DFT results

TbSeI (space group Pmmn)
functional: r2SCAN+rVV10
remark: 4f levels left out
energy above the hull (EAH): 0.0 meV atom⁻¹
density: 5.73 g/cm3
ΔEf with SOC: -1.935 eV/atom

Tb3Au3Sb4 (space group I-43d)
functional: r2SCAN
remark: 4f levels left out
energy above the hull (EAH): 0.0 meV atom⁻¹
density: 10.63 g/cm3
ΔEf with SOC: -0.952 eV/atom

BiSiTe3 (space group P-31m)
functional: r2SCAN+rVV10
energy above the hull (EAH): 0.0 meV atom⁻¹
E_coh per atom: 3.19 eV/atom
density: 6.12 g/cm3
ΔEf with SOC: -0.174 eV/atom

K2NdHoTe4 (space group P2/m)
functional: r2SCAN+rVV10
remark: 4f levels left out
energy above the hull (EAH): 4 meV atom⁻¹
density: 5.22 g/cm3
ΔEf with SOC: -1.643 eV/atom

C18H10CuN4O4 (space group P-1)
functional: r2SCAN+rVV10
energy above the hull (EAH): 247 meV atom⁻¹
E_coh per atom: 5.48 eV/atom
density: 1.87 g/cm3

sodium strontium osmium chloride (Na2SrOsCl8) (space group P2/m)
functional: r2SCAN+rVV10
energy above the hull (EAH): 84 meV atom⁻¹
E_coh per atom: 3.60 eV/atom
density: 3.21 g/cm3
ΔEf with SOC: -1.659 eV/atom

zinc nickel oxide (ZnNi2O4) (space group Cm)
functional: r2SCAN+U
energy above the hull (EAH): 44 meV atom⁻¹
density: 5.91 g/cm3

rubidium yttrium cadmium chloride (RbYCdCl6) (space group P-31c)
functional: r2SCAN+rVV10
energy above the hull (EAH): 32 meV atom⁻¹
E_coh per atom: 3.80 eV/atom
density: 2.92 g/cm3

Rb2UNbO6 (space group Fm-3m)
functional: r2SCAN+U
energy above the hull (EAH): 27 meV atom⁻¹
density: 6.76 g/cm3

ZnBeO2 (space group I-42d)
functional: r2SCAN
energy above the hull (EAH): 43 meV atom⁻¹
E_coh per atom: 5.00 eV/atom
density: 4.93 g/cm3

potassium holmium yttrium selenide (K3HoY2Se6) (space group C2/m)
functional: r2SCAN+rVV10
remark: 4f levels left out
energy above the hull (EAH): 0.0 meV atom⁻¹
density: 4.55 g/cm3

thallium iron bromide (TlFeBr4) (space group I41/amd)
functional: r2SCAN+U+rVV10
energy above the hull (EAH): 44 meV atom⁻¹
density: 4.37 g/cm3
ΔEf with SOC: -0.703 eV/atom

sodium calcium manganese bromide (NaCa2MnBr8) (space group P2/m)
functional: r2SCAN+U+rVV10
energy above the hull (EAH): 71 meV atom⁻¹
density: 3.69 g/cm3

CoMoO4Cl (space group P4/nmm)
functional: r2SCAN+U+rVV10
energy above the hull (EAH): 113 meV atom⁻¹
density: 3.65 g/cm3

CeCl2F (space group C2/c)
functional: r2SCAN+U
energy above the hull (EAH): 10 meV atom⁻¹
density: 4.06 g/cm3

CsRb2OCl (space group Amm2)
functional: r2SCAN+rVV10
energy above the hull (EAH): 51 meV atom⁻¹
E_coh per atom: 2.89 eV/atom
density: 3.68 g/cm3

actinium protactinium neptunium oxide (AcPa2NpO8) (space group I-4m2)
functional: r2SCAN
energy above the hull (EAH): 38 meV atom⁻¹
E_coh per atom: 7.47 eV/atom
density: 10.28 g/cm3
ΔEf with SOC: -3.858 eV/atom

plutonium technetium fluoride (PuTcF7) (space group P21)
functional: r2SCAN+U
energy above the hull (EAH): 0.0 meV atom⁻¹
density: 5.57 g/cm3

barium plutonium oxide (Ba2Pu2O7) (space group Imma)
functional: r2SCAN+U
energy above the hull (EAH): 7 meV atom⁻¹
density: 7.78 g/cm3

CsP2AtO8 (space group C2/m)
functional: r2SCAN
energy above the hull (EAH): 0.0 meV atom⁻¹
density: 4.30 g/cm3
ΔEf with SOC: -1.755 eV/atom

Rb2Hg2Te2Se (space group C2/m)
functional: r2SCAN+rVV10
energy above the hull (EAH): 41 meV atom⁻¹
E_coh per atom: 2.26 eV/atom
density: 5.95 g/cm3
ΔEf with SOC: -0.710 eV/atom

Cs6TeI2Br2 (space group C2/m)
functional: r2SCAN+rVV10
energy above the hull (EAH): 97 meV atom⁻¹
E_coh per atom: 2.84 eV/atom
density: 3.45 g/cm3
ΔEf with SOC: -1.644 eV/atom

UBr2Cl (space group Cmcm)
functional: r2SCAN+rVV10
energy above the hull (EAH): 10 meV atom⁻¹
E_coh per atom: 4.53 eV/atom
density: 6.23 g/cm3
ΔEf with SOC: -1.915 eV/atom
experiment: UBr2Cl (phase not stated): formation enthalpy = -750.6 kJ/mol, or -1.945 eV/atom (single crystal, 298.15 K, solution calorimetry)

C14H9Cl3N2 (space group P-1)
functional: r2SCAN+rVV10
energy above the hull (EAH): 308 meV atom⁻¹
E_coh per atom: 5.13 eV/atom
density: 1.67 g/cm3

cesium lithium lead chloride (CsLi3Pb4Cl12) (space group Im-3)
functional: r2SCAN+rVV10
energy above the hull (EAH): 89 meV atom⁻¹
E_coh per atom: 3.36 eV/atom
density: 4.12 g/cm3
ΔEf with SOC: -1.609 eV/atom

Mn2Ti3W(PO4)6 (space group R3)
functional: r2SCAN+U
energy above the hull (EAH): 15 meV atom⁻¹
density: 3.68 g/cm3

K4PoSe (space group P4/mmm)
functional: r2SCAN+rVV10
energy above the hull (EAH): 17 meV atom⁻¹
E_coh per atom: 2.64 eV/atom
density: 2.93 g/cm3
ΔEf with SOC: -1.129 eV/atom

C4H10N4O6 (space group P21/c)
functional: r2SCAN+rVV10
energy above the hull (EAH): 50 meV atom⁻¹
E_coh per atom: 4.53 eV/atom
density: 1.74 g/cm3

silver copper fluoride (Ag2CuF6) (space group P21/c)
functional: r2SCAN
energy above the hull (EAH): 19 meV atom⁻¹
E_coh per atom: 3.14 eV/atom
density: 5.35 g/cm3

sodium copper neptunium chloride (NaCuNpCl6) (space group P-31c)
functional: r2SCAN+U+rVV10
energy above the hull (EAH): 16 meV atom⁻¹
density: 3.99 g/cm3
ΔEf with SOC: -1.789 eV/atom

potassium barium neptunium oxide (KBa4Np3O12) (space group R-3)
functional: r2SCAN+U
energy above the hull (EAH): 2 meV atom⁻¹
density: 7.16 g/cm3

Ba2AmSbO6 (space group R-3)
functional: r2SCAN
energy above the hull (EAH): 0.0 meV atom⁻¹
E_coh per atom: 5.33 eV/atom
density: 7.78 g/cm3
ΔEf with SOC: -2.752 eV/atom